First-principles data

r2SCAN+U predicts that Na2CuFeO4 (P2/m) has an atomic volume of 10.3 Å³ per atom.
hybrid DFT (HSE06) gives Al8YLa7O24 (Pm-3m) an atomic volume of 10.7 Å³ per atom.
r2SCANh gives AlZnAsSe (R3m) an atomic volume of 22.7 Å³ per atom.
DFT (PBEsol) gives ordered Hf0.25Ti0.75N (Pmmm) an atomic volume of 9.9 Å³ per atom.
DFT (r2SCAN) predicts that BaMgOPo (P63mc) has an atomic volume of 28.6 Å³ per atom.
r2SCAN+rVV10 predicts that BiAgLaSb (P4/nmm) has an atomic volume of 27.3 Å³ per atom.
r2SCAN+U predicts that Mo3RbCs2F12 (R-3m) has an atomic volume of 18.9 Å³ per atom.
r2SCAN+rVV10 predicts that HfB4H16 (P-43m) has an atomic volume of 9.0 Å³ per atom.
DFT (r2SCAN) gives RuTa3Hf2 (P63/mmc) an atomic volume of 18.9 Å³ per atom.
DFT (r2SCAN) predicts that InTiNi2 (P4/mmm) has an atomic volume of 14.3 Å³ per atom.
vdW-DF2 gives Sr2GeO4 (P21/m) an atomic volume of 17.0 Å³ per atom.
r2SCAN+U gives NiSi(BO3)2 (R-3) an atomic volume of 8.1 Å³ per atom.